DFT results

With r2SCAN+rVV10 with HSE06 band edges, we obtain for Sb_i in Sb2Te2S (R-3m) (defect formation energy minimized over growth conditions) (remark: further charges may be stable) a formation energy for EF in the middle of the band gap of 1.46 eV.
Calculations on Ti3B2O (C2/c) with r2SCAN+D3(BJ)-ATM yield a D(E) averaged from about 0.4 eV below to about 0.4 eV above EF of 0.243 states/eV per atom and a ΔE relative to the C2/m configuration of -19.20 meV/atom.
Calculations on Sc3Au2Hg3 (P-62m) with r2SCAN meta-GGA yield a scandium 3d occupation number per atom of 2.0, a centroid of the occupied Sc 3d PDOS (EF = 0) of -2.16 eV, a gold 5d occupation number per atom of 9.6, a centroid of the occupied Au 5d PDOS (EF = 0) of -5.40 eV, a mercury 5d occupation number per atom of 9.9 and a centroid of the occupied Hg 5d PDOS (EF = 0) of -7.71 eV.
Calculations on CoMnO4 (Pmc21) (T/K = 300) with r2SCAN+U+rVV10 yield an a-axis lattice thermal conductivity of a single 100 nm grain of 87 W/(m·K), a phonon thermal conductivity in the b direction inside one 100 nm grain of 79 W/(m·K) and a grain-interior phonon thermal conductivity parallel to c at 100 nm grain size of 2.2 W/(m·K).